{"compound": "PdFe2Te4", "space_group": "C2/m", "method": "PBEsol+DMFT", "largest persistent d-electron local moment in the paramagnet [Bohr magnetons]": 0.850, "maximum short-time (τ = 0) d-shell moment [Bohr magnetons]": 1.869, "quasiparticle mass enhancement": 1.828}
{"compound": "Ag12In3Bi", "space_group": "Im-3m", "system": "-1.2% uniaxial strain along [001]", "method": "r2SCAN meta-GGA", "density ρ [g/cm³]": 10.13, "mean nearest-neighbour (NN) spacing [Å]": 2.939, "shortest In–X distance (X in the first shell) [Å]": 2.929, "maximum distance from In to its first-shell neighbors [Å]": 3.010, "average strain perpendicular to the loading direction [%]": 0.597}
{"compound": "Cs5Rb3F8", "space_group": "R-3m", "method": "r2SCAN shifted to the HSE06 gap", "zero-frequency electronic refractive index": 1.49, "electronic dielectric constant": 2.23, "refractive index at 589 nm": 1.50, "Δn (long-wavelength limit)": 0.001, "refractive-index anisotropy at 589 nm": 0.001, "Abbe number (ν_d)": 79}
{"compound": "NaAgVBr6", "space_group": "C2", "method": "r2SCAN+U+rVV10", "density of states effective mass for electrons [mₑ]": 1.8, "300 K effective density of conduction-band states N_C [cm⁻³]": 5.9e+19, "separation between the lowest conduction band and the next one of the same spin [eV]": 0.85, "absolute energy difference between the majority- and minority-spin conduction band edges [eV]": 2.21, "hole eff. mass [mₑ]": 1.8, "m*_DOS,h [mₑ]": 3.2}
{"compound": "MgPdZnGa2", "space_group": "P2_1/m", "method": "r2SCAN meta-GGA", "Im ε_inter at ħω = 0.5 eV": 38, "Im ε_inter at ħω = 0.75 eV": 30, "Im ε_inter at ħω = 1 eV": 28, "Im ε_inter at ħω = 1.25 eV": 30, "Im ε_inter at ħω = 1.5 eV": 38, "Im ε_inter at ħω = 2 eV": 31}
{"compound": "PbFCl-type PrOCl", "space_group": "P4/nmm", "system": "electrons", "method": "HSE06 hybrid DFT", "(S²σ/τ)_max at T = 600 K subject to abs(S) ≥ 100 μV/K [×10¹⁰ W/(m K² s)]": 8.5}
{"compound": "Mg2CdZnO4", "space_group": "I-42m", "system": "oxygen vacancy (V_{O})", "method": "DD-RSH-CAM", "remark": "further charges may be stable", "E(+1/+2) - E_VBM [eV]": 2.76, "E_CBM - E(+1/+2) [eV]": 1.80, "E(0/+1) - E_VBM [eV]": 3.04, "E_CBM - E(0/+1) [eV]": 1.52}
{"compound": "tetragonal CdSnAs2(100) grown on cubic InP(100), coincidence cell 2", "method": "r2SCAN+rVV10 with dielectric-dependent hybrid r2SCAN band edges", "remark": "not checked against measurements", "VBO (CdSnAs2 − InP) [eV]": 0.53, "CBO (CdSnAs2 − InP) [eV]": -0.82}
{"compound": "LaCuO3", "space_group": "Pbcm", "system": "(100) surface, 8.0 Å film", "method": "HISS", "CBM depth below vacuum [eV]": 3.7}
{"compound": "Au5InSb", "space_group": "P4/mmm", "method": "r2SCAN meta-GGA", "DOS(E_F) (with SOC) [per eV per atom]": 0.32}
{"compound": "La2Ir5Ge4", "space_group": "Fmmm", "method": "r2SCAN meta-GGA", "electric field gradient V_zz at La [×10²¹ V/m²]": -8.40, "η_Q(La)": 0.80, "absolute value of eQV_zz/h at the lanthanum nucleus [MHz]": 41.8, "highest pure quadrupole resonance frequency of lanthanum [MHz]": 8.35, "electric field gradient V_zz at Ge [×10²¹ V/m²]": -9.28, "η_Q(Ge)": 0.84}
{"compound": "stannite Cu2CdSiTe4", "space_group": "I-42m", "method": "HSE06+SOC", "Seebeck coefficient S (undoped, DOS scattering, 600 K) [uV/K]": -523, "Seebeck coefficient S (undoped, DOS scattering, 900 K) [uV/K]": -364}
{"compound": "Ta5Mo4Mn", "space_group": "P4/mmm", "method": "r2SCAN meta-GGA", "5d-projected electron count per Ta site in the occupied bands": 3.9, "band center ε_5d − E_F of occupied Ta states [eV]": -2.20, "4d-projected electron count per Mo site in the occupied bands": 5.3, "band center ε_4d − E_F of occupied Mo states [eV]": -2.06, "3d-projected electron count per Mn site in the occupied bands": 5.9, "band center ε_3d − E_F of occupied Mn states [eV]": -1.61}
{"compound": "inverse spinel MgIn2O4", "space_group": "P4_122", "system": "at 600 K", "method": "r2SCAN meta-GGA", "κ_L,a [W m-1 K-1]": 6.6, "κ_lat (b axis) [W m-1 K-1]": 6.6, "lattice thermal conductivity along the c axis [W m-1 K-1]": 7.1}
{"compound": "TeSeO", "space_group": "P2_1", "method": "r2SCAN+rVV10", "atomic volume [Å³/atom]": 22}
{"compound": "Na3BP2", "space_group": "P2_1/c", "method": "r2SCAN meta-GGA", "electron effective mass along the b axis [mₑ]": 0.72, "electron effective mass at 9° from the normal to the bc plane [mₑ]": 1.4, "effective electron mass at 9° to the c direction [mₑ]": 2.4}